DFT results

AgCl3 (R-3m) | DFT-PBEsol | unit-cell volume (hexagonal axes, Z = 3) 304.9 Å³
FeTa2TeS5 (Cm) | r2SCAN+rVV10 | unit cell volume (18 atoms) 370.9 Å³
cubic strontium titanate | DFT-PBEsol | unit cell volume (5 atoms) 58.97 Å³
SrMgAu2Ga (I-4m2) | DFT (r2SCAN) | cell volume V 224.3 Å³ | number of atoms in the cell 10
MoZr5N6 (P-6m2) | DFT (r2SCAN) | conventional cell volume (Z = 1) 140.4 Å³
Ir2Al8Ge (C2/m) | SevenNet-l3i5 (machine-learned potential) | conventional cell volume (Z = 2) 350.5 Å³
Ni4SiGe3 (Pm) | PET-OMat-S (machine-learned potential) | cell volume V 106.1 Å³ | number of formula units Z 1
TaNb2B6 (R-3m) | PET-OMAD-S (machine-learned potential) | unit cell volume (hexagonal axes, Z = 3) 245.2 Å³
InGa3P3Sb (P3m1) | BEEF-vdW | unit-cell volume 198.0 Å³ | number of atoms in the cell 8
CdGeSe2 (P4/mmm) | DFT-PBEsol | unit cell volume (Z = 1) 87.53 Å³
Cd2PI (R3m) | DFT (LDA) | volume of the conventional unit cell (hexagonal axes) 360.5 Å³ | number of formula units Z 3
Ba2AsF (P21/c) | HSE06+D3 | unit-cell volume (16 atoms) 466.7 Å³
YTa26C27 (Fm-3m) | DFT (r2SCAN) | volume of the unit cell (216 atoms) 2426 Å³
ThIBr3 (C2/m) | r2SCAN+rVV10 | unit cell volume (20 atoms) 769.2 Å³
ZnAl3As3S (Pmn21) | HSEsol | unit cell volume (16 atoms) 346.6 Å³
hcp thallium | AM05 | unit-cell volume 58.06 Å³ | number of atoms in the cell 2
AcPd2Al3 (Cmcm) | DFT (r2SCAN) | conventional cell volume 472.1 Å³ | number of formula units Z 4
LaAgPb5 (P4/mmm) | DFT-PBEsol | unit cell volume (Z = 1) 200.7 Å³ | volume per atom 28.67 Å³
HfTi3Si8 (Pmm2) | PET-OMAD-S (machine-learned potential) | unit cell volume 173.0 Å³ | number of formula units Z 1
Hf3ZrC4 (Pm-3m) | DFT-PBEsol | volume of the conventional unit cell 98.71 Å³ | number of formula units Z 1
KLaTi2O6 (Cm) | DFT-PBE | unit cell volume (20 atoms) 246.2 Å³
Li2Pb2Se3 (C2/m) | PET-OMAD-S (machine-learned potential) | unit-cell volume 342.8 Å³ | number of atoms in the cell 14
NaScGe2O6 (C2/c) | DFT (r2SCAN) | cell volume 496.8 Å³ | number of formula units Z 4
Cs2Li2CdHgSe4 (C222) | DFT-PBEsol | unit cell volume 551.4 Å³ | number of formula units Z 2